- CsRb$_{3}$Cd$_{4}$O$_{2}$S$_{4}$ (No. 1): r2SCAN meta-GGA formation enthalpy -1.19 eV/atom
- Mg$_{3}$PtIn (No. 59): r2SCAN meta-GGA CIELAB lightness L* 87, color coordinate a* 2, b* coordinate in CIELAB colour space 1, CIELAB chroma C* 2
- SrPu(PO$_{4}$)$_{2}$ (No. 12): HSE06 hybrid DFT calculated smallest valence-to-conduction band separation at the same k-point 3.06 eV
- Sc$_{2}$Ti$_{2}$O$_{7}$ (No. 12), Sc 2p3/2 core level: HSE06 hybrid DFT VBM-referenced binding energy (BE) 397.84 eV
- α-O: BEEF-vdW (remark: doubtful: it relaxed to a cell whose proportions differ from the given one's by over 8%) calculated band gap 1.50 eV
- Th4GeSi (I422): r2SCAN meta-GGA density 10.30 g/cc, formation energy ΔE$_{cp}$ relative to the most competing phases 9 meV/atom, cohesive energy of the solid 5.98 eV/atom, N(E$_{F}$) 0.61 per eV per atom
- FeRhIr$_{4}$ (No. 47): r2SCAN meta-GGA m(Fe) 3.04 μ_B
- CsYTiSe$_{4}$ (No. 11): r²SCAN+rVV10 mean atoms-in-molecules (AIM) basin volume for Cs 39.5 Å³, mean atoms-in-molecules (AIM) basin volume for Y 15.9 Å³, mean atoms-in-molecules (AIM) basin volume for Ti 10.6 Å³, mean atoms-in-molecules (AIM) basin volume for Se 37.8 Å³
- amorphous Al$_{0.6}$Mg$_{0.4}$O$_{1.3}$/GaN interface: dielectric-dependent PBE0 (remark: a learned potential made the glass) calculated insulator band gap 6.854 eV
- ZrNbMo (No. 74): vdW-DF-C09 density of states within about 0.2 eV of the Fermi energy 1.047 states/eV per atom
- KNbO3 (Amm2), (010) surface, ending in half a plane of O over KNbO, from the bulk band edges: HSE06 hybrid DFT E$_{vac}$ − E$_{VBM}$ 7.54 eV
- K$_{4}$CePr$_{3}$S$_{8}$ (No. 166): HSE06 hybrid DFT (remark: 4f levels left out) calculated band gap 2.87 eV
- ErAl$_{3}$C$_{3}$ (No. 194): r2SCAN meta-GGA rigidity modulus 151 GPa, Young's modulus of elasticity 350 GPa, Poisson's coefficient ν 0.16, density 5.48 g/cc, bulk modulus B 171 GPa, Ranganathan–Ostoja-Starzewski anisotropy index 0.02
- BaAgF$_{4}$ (No. 140): r2SCAN meta-GGA magnetic moment 0.00 μB per atom
- In$_{3}$WO$_{6}$ (No. 148): r²SCAN+U magnetic moment 0.00 μB per atom
- Ca$_{6}$Sb$_{2}$AsP (No. 14), substitutional Fe on the Ca site, 4e site at (0.37, 0.05, 0.25), most favorable growth conditions for the defect: r²SCAN+rVV10 with HSE06 band edges formation energy at the VBM for charge state +3 1.44 eV, formation energy at the VBM for charge state +2 1.23 eV, formation energy at the VBM for charge state +1 1.29 eV, formation energy at the VBM for charge state 0 2.01 eV, formation energy at the VBM for charge state -1 3.49 eV, formation energy at the VBM for charge state -2 5.60 eV
- AgInGeSe4 (I-4): r²SCAN+rVV10 stiffness coefficient c$_{11}$ 52.2 GPa, stiffness coefficient c$_{12}$ 28.6 GPa, stiffness coefficient c$_{13}$ 30.5 GPa, stiffness coefficient c$_{33}$ 50.8 GPa, stiffness coefficient c$_{44}$ 24.9 GPa, stiffness coefficient c$_{66}$ 28.2 GPa
- La$_{8}$AsSe$_{4}$S$_{3}$ (No. 166): r²SCAN+rVV10 real relative permittivity (n² − k²) at 633 nm -0.74, imaginary relative permittivity (2nk) at 633 nm 1.9
- Mo3Ga4 (Immm): HSE12s calculated band gap 0.00 eV
- InAuI2 (C2/m): r2SCAN meta-GGA lowest optical-branch frequency at the BZ center (negative for an imaginary mode) 14.44 cm-1, mean electronic dielectric constant ε$_{∞}$ 7.492, mean long-wavelength refractive index 2.737
- rutile SnO$_{2}$ (No. 136), substitutional P on the O site, under the most favorable growth conditions for the defect: r²SCAN with HSE06 band edges (remark: further charges may be stable) formation energy at the VBM for charge state +1 3.27 eV, formation energy at the VBM for charge state 0 5.96 eV, formation energy at the VBM for charge state -1 8.97 eV
- AuAl$_{6}$Si$_{2}$ (No. 189): MACE-MPA-0 (machine-learned potential) elastic constant C$_{44}$ 13.76 GPa, Poisson's ratio (Hill) 0.410, speed of sound (longitudinal, polycrystalline) 4.995 km/s, S-wave velocity of the polycrystalline material 1.946 km/s, Debye temperature from elastic constants 256.3 K
- Ta2AgCuAl2 (Pm), Nb substituting for Ta (next to 2 Ag, 7 Al, 3 Cu and 4 Ta), 1 in 12: DFT (PBEsol) (remark: doubtful: the average over energy may be far from the value at the Fermi level itself, and can even change the other way) density of states within about 0.4 eV of the Fermi energy 0.657 states/eV per atom
- TaGa2Al (I-4m2): r2SCAN meta-GGA temperature coefficient of resistivity at 300 K 0.38 % per K, 77 K resistivity 3.4 micro-ohm cm, ρ$_{wire}$ (8 nm, 300 K, best of three axes) 90 micro-ohm cm, electronic mean free path λ at T = 300 K weighted by contribution to the current 27 nm, Drude relaxation time at 300 K 39 fs, κ$_{e}$ (Wiedemann–Franz, 300 K) 27 W m-1 K-1